[HSE] GdCm(PO4)2 (I-4m2, tetragonal): calculated lowest direct bandgap = 7.27 eV
[PET-OMat-S (machine-learned potential)] MgAl2Te4 (P-42m): isotropic shear modulus μ (Hill approximation) = 15.76 GPa, modulus of elasticity (Hill average) = 40.20 GPa, C11 = 45.32 GPa, C12 = 29.63 GPa, C13 = 19.63 GPa, C33 = 42.42 GPa